Within r²SCAN, BeHgSe2 [Pna21, no. 33] is found to have a spontaneous polarisation of 59.9 μC/cm², a switching barrier upper bound of 189 meV/atom, a polar well depth upper bound of 189 meV/atom, an ideal switching field upper bound of 28.8 MV/cm and a non-polar reference's energy above the crystal of 189 meV/atom.
RuAgCa2O6 [R3, no. 146] was studied in r²SCAN, where its spontaneous polarisation equals 60.9 μC/cm², its switching barrier upper bound equals 20.3 meV/atom, its polar well depth upper bound equals 20.3 meV/atom, its ideal switching field upper bound equals 10.7 MV/cm and its non-polar reference's energy above the crystal equals 20.3 meV/atom.
Sr2As6O11 [P1, no. 1] was studied in r²SCAN, where its spontaneous polarisation equals 12.0 μC/cm², its switching barrier upper bound equals 4.3 meV/atom, its polar well depth upper bound equals 1.2 meV/atom, its ideal switching field upper bound equals 15.6 MV/cm and its non-polar reference's energy above the crystal equals 1.2 meV/atom.
InLaGeS4 [P21, no. 4] was studied in r²SCAN+rVV10, where its spontaneous polarisation equals 3.8 μC/cm², its switching barrier upper bound equals 5.2 meV/atom, its polar well depth upper bound equals 5.2 meV/atom, its ideal switching field upper bound equals 13.5 MV/cm and its non-polar reference's energy above the crystal equals 5.2 meV/atom.
Cu2SrGeS4 [P3221, no. 154] was studied in r²SCAN, where its spontaneous polarisation equals 0.0 μC/cm².
Within r²SCAN, tin hypothiodiphosphate [Pc, no. 7] is found to have a spontaneous polarisation of 35.2 μC/cm², a switching barrier upper bound of 14.3 meV/atom, a polar well depth upper bound of 6.5 meV/atom, an ideal switching field upper bound of 9.8 MV/cm and a non-polar reference's energy above the crystal of 6.5 meV/atom. Experimentally, Sn2P2S6 (Pc) has a spontaneous polarisation of 15 μC/cm² (ferroelectric, single crystal, 293 K, optical hysteresis loop).
PbBAsO5 [P31, no. 144] was studied in r²SCAN, where its spontaneous polarisation equals 4.0 μC/cm², its switching barrier upper bound equals 3.3 meV/atom, its polar well depth upper bound equals 3.3 meV/atom, its ideal switching field upper bound equals 17.9 MV/cm and its non-polar reference's energy above the crystal equals 3.3 meV/atom.
Sr6Y2Al4O15 [C2] was studied in r²SCAN, where its spontaneous polarisation equals 2.7 μC/cm², its switching barrier upper bound equals 20.6 meV/atom, its polar well depth upper bound equals 20.6 meV/atom, its ideal switching field upper bound equals 132 MV/cm and its non-polar reference's energy above the crystal equals 20.6 meV/atom.